First-principles data

r²SCAN run on CaPbCu4O6 (P21/m), 2 + 2 superlattice finished: ΔEf = -1.16 eV per atom
r²SCAN run on Al4RuMo2B2 (Cmmm) finished: ΔEf = -0.57 eV per atom
HSE run on ScGe2BiTe5 (P3m1) (remark: doubtful: it includes the strain energy of another functional's geometry) finished: ΔEf = -0.47 eV per atom
r²SCAN run on DyCoSi2 (Cmcm) finished: ΔEf = -0.76 eV per atom
r2SCAN+rVV10 run on SnCeNa2Br8 (P2/m) finished: ΔEf = -1.51 eV per atom
r²SCAN run on ordered Sc1.5Ga0.5YN3 (P-6m2) finished: ΔEf = -1.62 eV per atom
r²SCAN run on Ir6Rh5Co (Immm) finished: ΔEf = 0.00 eV per atom
r²SCAN run on Sn3InAu4Sr2 (P-4m2) finished: ΔEf = -0.61 eV per atom
r2SCAN+U run on PuPbNa2I8 (P2/m) finished: ΔEf = -1.11 eV per atom
HSE run on FeLa2Ge4 (Amm2) (remark: doubtful) finished: ΔEf = -0.63 eV per atom
r²SCAN run on La3CoSn2 (Pnma) finished: ΔEf = -0.65 eV per atom
LDA run on MnRbSe2 (I-4m2) finished: ΔEf = -0.64 eV per atom
GGA-PBEsol run on ordered Cd0.75Zn0.25Se0.625Te0.375 (P3m1) finished: ΔEf = -0.48 eV per atom
r2SCAN+U+rVV10 run on MnTl2RbCl6 (P21/c) finished: ΔEf = -1.42 eV per atom
SCAN run on hexagonal MnHoO3 (P63cm) finished: ΔEf = -3.08 eV per atom
HSE run on CdCu2GeS2Te2 (Fmm2) finished: ΔEf = -0.36 eV per atom
r²SCAN run on Pd4BaB (P6/mmm) finished: ΔEf = -0.51 eV per atom
GGA-PBEsol run on In2CuAuTe4 (I-4) finished: ΔEf = -0.19 eV per atom
HSE run on VAgZnO4 (I-4) finished: ΔEf = -1.74 eV per atom
r²SCAN run on Hf4CoAu (P4/mmm) finished: ΔEf = -0.34 eV per atom
RPA@r2SCAN run on AlNiRuNb (I-4m2) finished: ΔEf = -0.45 eV per atom
r²SCAN run on InAu5Cu (P21/m) finished: ΔEf = -0.07 eV per atom
r²SCAN run on Ba2Ge (Fm-3m) finished: ΔEf = -0.60 eV per atom
r2SCAN+rVV10 run on post-perovskite IrNaO3 finished: ΔEf = -1.22 eV per atom
r²SCAN run on PbCaGe (Cmcm) finished: ΔEf = -0.43 eV per atom
PET-OMAD-S (machine-learned potential) run on MoTi2Si (P42/mmc) finished: ΔEf = -0.52 eV per atom
GGA-PBEsol run on TiIn2CaO6 (R3) finished: ΔEf = -2.35 eV per atom
HSE run on AgCu2Br4 (I-4) finished: ΔEf = -0.46 eV per atom
r²SCAN run on Sn4AuRh3Ba2 (P-4m2) finished: ΔEf = -0.61 eV per atom
r²SCAN run on SnCSi6 (I212121) finished: ΔEf = 0.21 eV per atom
r2SCAN+rVV10 run on LaCuPBr (R-3m) finished: ΔEf = -1.39 eV per atom
r²SCAN run on CdTi3C2 (P3m1) finished: ΔEf = -0.74 eV per atom